| crystal | method | remark | electron injection barrier [eV] | hole injection barrier [eV] |
|---|---|---|---|---|
| LaSn3 (110)/trigonal SiO2 (01-11) | r2SCAN+rVV10 with HSE06 band edges | this method failed a lab check: a barrier's change between two metals on one substrate | 2.70 | 5.17 |
| Im-3m Ta(110) on R-3m CuGaO2(01-12) | r2SCAN+rVV10 with HSE06 band edges | this method failed a lab check: a barrier's change between two metals on one substrate | 0.904 | 1.54 |
| Tb deposited on AlSb (001) | r2SCAN with HSE06 band edges | this method failed a lab check: a barrier's change between two contacts on one III–V crystal; this method failed a lab check: a barrier's change between two nitrides or other such compounds on Si or Ge; 4f levels left out | 0.53 | 1.04 |
| Sc3In deposited on GaP (001) | r2SCAN with HSE06 band edges | this method failed its lab check | 0.82 | 1.42 |